Simulation summary

Task: estimate the GGA-PBEsol result for chalcopyrite AgInS2.
Answer: unit cell volume (16 atoms) 381.1 Å³ and volume per atom 23.82 Å³

Task: estimate the HSE result for Y2CS (space group R3m).
Answer: unit-cell volume (hexagonal axes) 227.4 Å³ and number of atoms in the cell 12

Q: What does GGA-PBE give for hexagonal Sc7Sn (space group P-6m2)?
A: The unit cell volume is 191.4 Å³ and the number of formula units Z is 1.

Task: estimate the r²SCAN+rVV10 result for Ag2S2O5 (space group C2).
Answer: unit cell volume (Z = 14) 1736 Å³

Q: What does PET-OMat-S (machine-learned potential) give for tetragonal BaSc2As2 (space group I4/mmm)?
A: The unit-cell volume (10 atoms) is 272.7 Å³.

Task: estimate the GGA-PBEsol result for orthorhombic PbCd3SSe3 (space group Pmm2).
Answer: volume of the conventional unit cell 236.9 Å³ and number of formula units Z 1

Task: estimate the PET-OMat-S (machine-learned potential) result for Ti4Pt (space group R-3m).
Answer: unit cell volume (hexagonal axes, 15 atoms) 243.5 Å³

Task: estimate the GGA-PBEsol result for hexagonal BaTaO3 (space group P63/mmc).
Answer: unit-cell volume (30 atoms) 418.0 Å³